Simulation summary

- InB₂AlP₄ (Amm2): DFT (PBEsol) cell volume (32 atoms) 531.0 Å³
- SiGe₂ (Cm): DFT (PBEsol) cell volume (Z = 4) 261.0 Å³, volume per atom 21.75 Å³
- θ-Al₂O₃ (C2/m): SevenNet-l3i5 (machine-learned potential) cell volume (Z = 4) 192.9 Å³
- B20 FeSi: PBEsol, at 300 K with vibrations, on the crystal relaxed again in that cell volume (8 atoms) 86.16 Å³, volume per atom 10.77 Å³
- HAlO2 (Pa-3): LAK cell volume (Z = 4) 108.7 Å³
- HfPd₂O₆ (P3̄1m): MACE-MPA-0+D3(BJ) (machine-learned potential) cell volume (9 atoms) 102.4 Å³
- Sc₂MoN₄ (P3m1): DFT (r2SCAN) cell volume (Z = 9) 664.7 Å³
- Cd₃(AsO₄)₂ (P2₁/c): r²SCAN+rVV10 cell volume (Z = 4) 720.2 Å³